{"formula": "calcium dialuminate", "sg": "Pmn21", "xc": "r²SCAN", "frequency of the most intense Raman mode [cm-1]": 230, "Raman peak area percent (strongest line)": 20, "absolute Raman scattering efficiency of the strongest line [×10⁻⁹ per cm per sr]": 20, "summed Raman efficiency ΣS_i (all peaks) [×10⁻⁹ per cm per sr]": 100, "⟨ε∞⟩": 2.62}
{"formula": "K3La(AsO4)2", "sg": "P21", "xc": "r²SCAN", "frequency of the most intense Raman mode [cm-1]": 854, "Raman peak area percent (strongest line)": 17, "absolute Raman scattering efficiency of the strongest line [×10⁻⁹ per cm per sr]": 62, "summed Raman efficiency ΣS_i (all peaks) [×10⁻⁹ per cm per sr]": 370, "⟨ε∞⟩": 2.89}
{"formula": "ZnGaAlTe3Se", "sg": "P1", "xc": "r2SCAN+rVV10 and r2SCAN", "frequency of the most intense Raman mode [cm-1]": 116, "Raman peak area percent (strongest line)": 38, "absolute Raman scattering efficiency of the strongest line [×10⁻⁹ per cm per sr]": 4300, "summed Raman efficiency ΣS_i (all peaks) [×10⁻⁹ per cm per sr]": 11000, "⟨ε∞⟩": 7.74}
{"formula": "La4Ga2O9", "sg": "P21/c", "xc": "r²SCAN", "frequency of the most intense Raman mode [cm-1]": 344, "Raman peak area percent (strongest line)": 10, "absolute Raman scattering efficiency of the strongest line [×10⁻⁹ per cm per sr]": 49, "summed Raman efficiency ΣS_i (all peaks) [×10⁻⁹ per cm per sr]": 470, "⟨ε∞⟩": 3.73}
{"formula": "orthorhombic calcium titanate", "sg": "Pnma", "xc": "r²SCAN", "frequency of the most intense Raman mode [cm-1]": 253, "Raman peak area percent (strongest line)": 17, "absolute Raman scattering efficiency of the strongest line [×10⁻⁹ per cm per sr]": 89, "summed Raman efficiency ΣS_i (all peaks) [×10⁻⁹ per cm per sr]": 530, "⟨ε∞⟩": 5.64, "lab value": "electronic permittivity 6 (from n squared)"}
{"formula": "Ag2CdSiTeS3", "sg": "Cm", "xc": "r²SCAN", "frequency of the most intense Raman mode [cm-1]": 220, "Raman peak area percent (strongest line)": 22, "absolute Raman scattering efficiency of the strongest line [×10⁻⁹ per cm per sr]": 1000, "summed Raman efficiency ΣS_i (all peaks) [×10⁻⁹ per cm per sr]": 4500, "⟨ε∞⟩": 6.68}
{"formula": "γ-sodium aluminate", "xc": "r²SCAN", "frequency of the most intense Raman mode [cm-1]": 439, "Raman peak area percent (strongest line)": 50, "absolute Raman scattering efficiency of the strongest line [×10⁻⁹ per cm per sr]": 18, "summed Raman efficiency ΣS_i (all peaks) [×10⁻⁹ per cm per sr]": 36, "⟨ε∞⟩": 2.48}
{"formula": "KGeON", "sg": "Pca21", "xc": "r²SCAN", "frequency of the most intense Raman mode [cm-1]": 248, "Raman peak area percent (strongest line)": 33, "absolute Raman scattering efficiency of the strongest line [×10⁻⁹ per cm per sr]": 100, "summed Raman efficiency ΣS_i (all peaks) [×10⁻⁹ per cm per sr]": 310, "⟨ε∞⟩": 3.36}
{"formula": "Ca3MoO6", "sg": "R-3", "xc": "r²SCAN", "frequency of the most intense Raman mode [cm-1]": 778, "Raman peak area percent (strongest line)": 21, "absolute Raman scattering efficiency of the strongest line [×10⁻⁹ per cm per sr]": 170, "summed Raman efficiency ΣS_i (all peaks) [×10⁻⁹ per cm per sr]": 810, "⟨ε∞⟩": 4.00}
{"formula": "SrGeOS2", "sg": "P212121", "xc": "r²SCAN", "frequency of the most intense Raman mode [cm-1]": 429, "Raman peak area percent (strongest line)": 29, "absolute Raman scattering efficiency of the strongest line [×10⁻⁹ per cm per sr]": 390, "summed Raman efficiency ΣS_i (all peaks) [×10⁻⁹ per cm per sr]": 1300, "⟨ε∞⟩": 3.92}
{"formula": "Zn4B6O12Se", "sg": "I-43m", "xc": "r²SCAN", "frequency of the most intense Raman mode [cm-1]": 183, "Raman peak area percent (strongest line)": 29, "absolute Raman scattering efficiency of the strongest line [×10⁻⁹ per cm per sr]": 13, "summed Raman efficiency ΣS_i (all peaks) [×10⁻⁹ per cm per sr]": 45, "⟨ε∞⟩": 3.35}
{"formula": "CaYCuSeS2", "sg": "Cmcm", "xc": "r²SCAN", "frequency of the most intense Raman mode [cm-1]": 282, "Raman peak area percent (strongest line)": 21, "absolute Raman scattering efficiency of the strongest line [×10⁻⁹ per cm per sr]": 160, "summed Raman efficiency ΣS_i (all peaks) [×10⁻⁹ per cm per sr]": 800, "⟨ε∞⟩": 6.32}
{"formula": "BiNb3(PO4)6", "sg": "R3", "xc": "r²SCAN", "frequency of the most intense Raman mode [cm-1]": 1249, "Raman peak area percent (strongest line)": 26, "absolute Raman scattering efficiency of the strongest line [×10⁻⁹ per cm per sr]": 320, "summed Raman efficiency ΣS_i (all peaks) [×10⁻⁹ per cm per sr]": 1200, "⟨ε∞⟩": 3.41}
{"formula": "BaSrZn2O2Te2", "sg": "P3m1", "xc": "r²SCAN", "frequency of the most intense Raman mode [cm-1]": 149, "Raman peak area percent (strongest line)": 17, "absolute Raman scattering efficiency of the strongest line [×10⁻⁹ per cm per sr]": 110, "summed Raman efficiency ΣS_i (all peaks) [×10⁻⁹ per cm per sr]": 640, "⟨ε∞⟩": 5.48}
{"formula": "palladium diphosphide", "sg": "C2/c", "xc": "r²SCAN", "frequency of the most intense Raman mode [cm-1]": 363, "Raman peak area percent (strongest line)": 41, "absolute Raman scattering efficiency of the strongest line [×10⁻⁹ per cm per sr]": 11000, "summed Raman efficiency ΣS_i (all peaks) [×10⁻⁹ per cm per sr]": 26000, "⟨ε∞⟩": 18.50}
{"formula": "bismuth magnesium titanate", "sg": "R3", "xc": "r²SCAN", "frequency of the most intense Raman mode [cm-1]": 164, "Raman peak area percent (strongest line)": 20, "absolute Raman scattering efficiency of the strongest line [×10⁻⁹ per cm per sr]": 670, "summed Raman efficiency ΣS_i (all peaks) [×10⁻⁹ per cm per sr]": 3400, "⟨ε∞⟩": 5.77}
{"formula": "NiAs-type cobalt monoantimonide", "xc": "r²SCAN", "frequency of the most intense Raman mode [cm-1]": 149}
{"formula": "SrAu2SnSe4", "sg": "I222", "xc": "r2SCAN+rVV10 and r2SCAN", "frequency of the most intense Raman mode [cm-1]": 181, "Raman peak area percent (strongest line)": 57, "absolute Raman scattering efficiency of the strongest line [×10⁻⁹ per cm per sr]": 17000, "summed Raman efficiency ΣS_i (all peaks) [×10⁻⁹ per cm per sr]": 30000, "⟨ε∞⟩": 7.54}
{"formula": "auric oxide", "sg": "Fdd2", "xc": "r²SCAN", "frequency of the most intense Raman mode [cm-1]": 387, "Raman peak area percent (strongest line)": 33, "absolute Raman scattering efficiency of the strongest line [×10⁻⁹ per cm per sr]": 2200, "summed Raman efficiency ΣS_i (all peaks) [×10⁻⁹ per cm per sr]": 6700, "⟨ε∞⟩": 7.95}
{"formula": "MgZnTe2", "sg": "Pmc21", "xc": "r2SCAN+rVV10 and r2SCAN", "frequency of the most intense Raman mode [cm-1]": 74, "Raman peak area percent (strongest line)": 34, "absolute Raman scattering efficiency of the strongest line [×10⁻⁹ per cm per sr]": 42, "summed Raman efficiency ΣS_i (all peaks) [×10⁻⁹ per cm per sr]": 120, "⟨ε∞⟩": 6.17}
{"formula": "NbPtGa", "sg": "F-43m", "xc": "r²SCAN", "frequency of the most intense Raman mode [cm-1]": 189, "Raman peak area percent (strongest line)": 63, "absolute Raman scattering efficiency of the strongest line [×10⁻⁹ per cm per sr]": 18000, "summed Raman efficiency ΣS_i (all peaks) [×10⁻⁹ per cm per sr]": 29000, "⟨ε∞⟩": 22.91}
{"formula": "BaTiGe3O9", "sg": "P-6c2", "xc": "r²SCAN", "frequency of the most intense Raman mode [cm-1]": 503, "Raman peak area percent (strongest line)": 24, "absolute Raman scattering efficiency of the strongest line [×10⁻⁹ per cm per sr]": 120, "summed Raman efficiency ΣS_i (all peaks) [×10⁻⁹ per cm per sr]": 510, "⟨ε∞⟩": 3.42}
{"formula": "zinc oxide", "sg": "P63mc", "xc": "r²SCAN", "frequency of the most intense Raman mode [cm-1]": 83, "Raman peak area percent (strongest line)": 36, "absolute Raman scattering efficiency of the strongest line [×10⁻⁹ per cm per sr]": 7.7, "⟨ε∞⟩": 4.48, "lab value": "ZnO (wurtzite, P63mc): electronic permittivity 3.7 (298 K)"}
{"formula": "NbSb3(PO4)6", "sg": "R3", "xc": "r²SCAN", "frequency of the most intense Raman mode [cm-1]": 1241, "Raman peak area percent (strongest line)": 37, "absolute Raman scattering efficiency of the strongest line [×10⁻⁹ per cm per sr]": 920, "summed Raman efficiency ΣS_i (all peaks) [×10⁻⁹ per cm per sr]": 2500, "⟨ε∞⟩": 3.20}